DFT results

| formula | space group | functional | remark | result | experimental value |
|---|---|---|---|---|---|
| Sr₄HfN₄ | P1̄, #2 | r2SCAN | - | E above hull 0.0 meV atom⁻¹; E_coh per atom 4.79 eV atom⁻¹; crystallographic density Dx 5.53 g/cm3; spin-orbit-corrected formation energy per atom -1.156 eV atom⁻¹ | - |
| Pb₂(AsF₆)(HF₂)F₂ | P1̄, #2 | r²SCAN+rVV10 | - | E above hull 0.0 meV atom⁻¹; E_coh per atom 3.88 eV atom⁻¹; crystallographic density Dx 6.12 g/cm3; spin-orbit-corrected formation energy per atom -2.360 eV atom⁻¹ | - |
| CaGe2P2 | P42mc | r2SCAN | - | E above hull 94 meV atom⁻¹; E_coh per atom 3.81 eV atom⁻¹; crystallographic density Dx 3.67 g/cm3 | - |
| SrAcAgTe₃ | P2₁/m, #11 | r²SCAN+rVV10 | - | E above hull 53 meV atom⁻¹; E_coh per atom 4.21 eV atom⁻¹; crystallographic density Dx 6.29 g/cm3; spin-orbit-corrected formation energy per atom -1.463 eV atom⁻¹ | - |
| SnO2 | Pnma | r2SCAN | - | E above hull 123 meV atom⁻¹; E_coh per atom 4.73 eV atom⁻¹; crystallographic density Dx 6.11 g/cm3; spin-orbit-corrected formation energy per atom -1.739 eV atom⁻¹ | SnO2 (tetragonal, P42/mnm): cohesive energy = 1370 kJ/mol (atomization energy at 0 K), density = 6950 kg/m³ (293 K), formation enthalpy = -580.7 kJ/mol, or -2.006 eV/atom (298 K) |
| K₆MgO₄ | P6₃mc, #186 | r2SCAN | - | E above hull 0.0 meV atom⁻¹; E_coh per atom 3.16 eV atom⁻¹; crystallographic density Dx 2.64 g/cm3 | - |
| SrIBr | C2/m, #12 | r²SCAN+rVV10 | - | E above hull 71 meV atom⁻¹; E_coh per atom 3.77 eV atom⁻¹; crystallographic density Dx 3.95 g/cm3; spin-orbit-corrected formation energy per atom -2.131 eV atom⁻¹ | - |
| Cs3Sn2I2Br5 | I4/mmm | r²SCAN+rVV10 | - | E above hull 0.0 meV atom⁻¹; E_coh per atom 3.03 eV atom⁻¹; crystallographic density Dx 4.25 g/cm3; spin-orbit-corrected formation energy per atom -1.387 eV atom⁻¹ | - |
| ordered Mg₀.₅Zn₀.₅Br₂ | C2/m, #12 | r²SCAN+rVV10 | - | E above hull 25 meV atom⁻¹; E_coh per atom 2.91 eV atom⁻¹; crystallographic density Dx 4.41 g/cm3 | - |
| CrVO₃ | P1, #1 | r²SCAN+U | - | E above hull 7 meV atom⁻¹; crystallographic density Dx 5.05 g/cm3 | - |
| KH₃Se₂O₈ | P2₁/c, #14 | r2SCAN | - | E above hull 2 meV atom⁻¹; E_coh per atom 3.52 eV atom⁻¹; crystallographic density Dx 2.85 g/cm3 | - |
| Cs₂TcClF₅ | I4mm, #107 | r2SCAN | - | E above hull 27 meV atom⁻¹; E_coh per atom 4.15 eV atom⁻¹; crystallographic density Dx 4.06 g/cm3 | - |
| Cs4Mn3Cl10 | I4/mmm | r²SCAN+U+rVV10 | - | E above hull 2 meV atom⁻¹; crystallographic density Dx 3.62 g/cm3 | - |
| Sc2N | R-3m | r2SCAN | - | E above hull 49 meV atom⁻¹; E_coh per atom 5.70 eV atom⁻¹; crystallographic density Dx 3.60 g/cm3 | - |
| Cs₂PuSe₂Cl₂ | I4/mmm, #139 | r²SCAN+rVV10 | - | E above hull 99 meV atom⁻¹; E_coh per atom 3.85 eV atom⁻¹; crystallographic density Dx 4.69 g/cm3; spin-orbit-corrected formation energy per atom -1.962 eV atom⁻¹ | - |
| CsSmCdSe₃ | Cmcm, #63 | r²SCAN+rVV10 | 4f levels left out | E above hull 0.0 meV atom⁻¹; crystallographic density Dx 5.50 g/cm3 | density = 5.529 g/cm³ (orthorhombic, 153 K, calculated from X-ray cell) |